Computed values

formula & symmetry & case & theory & frequency at which the normalised accumulated lattice thermal conductivity for 100 nm crystallites reaches 50% [1/cm] & frequency at which the normalised accumulated lattice thermal conductivity for 100 nm crystallites reaches 90% [1/cm] \\
\hline
barium tetraborate & #31 & T = 600 K & DFT (r2SCAN) & 172 & 571 \\
TaRh2 & #62 & T = 600 K & DFT (r2SCAN) & 77 & 166 \\
CdAu2F8 & P4/mcc & at 300 K & DFT (r2SCAN) & 40 & 139 \\
DyBi2O4Br & #123 & T = 300 K & DFT (r2SCAN) & 70 & 317 \\
tetragonal BiOI & P4/nmm & at 300 K & r2SCAN+rVV10 & 51 & 256 \\
Ca5MgS6 & C2/m & at 600 K & DFT (r2SCAN) & 97 & 229 \\
yttrium(III) fluoride & #63 & T = 600 K & DFT (r2SCAN) & 105 & 250 \\
CaLa2Te4 & #10 & T = 600 K & r2SCAN+rVV10 & 42 & 101 \\